Q: What does ensemble Monte Carlo (on r2SCAN's valleys corrected by HSE06, with an input set by hand) give for MgGeAs2 (space group I-42d) (bands: hse06, direction: fastest, kelvin: 300, field: 100, length: 50, height: 0.55) (remark: with an input chosen by hand)?
A: The maximum drift velocity of electrons is 1.81 10⁷ cm/s, the field at which electrons reach 90% of their maximum velocity is 7.3 kV/cm, the field at the electrons' peak velocity is 10 kV/cm, the fall of the electrons' velocity between the field of its maximum and twice that field is 35 %, the drift velocity of electrons at 100 kV/cm is 0.49 10⁷ cm/s and the mean energy of electrons at 100 kV/cm is 0.604 eV.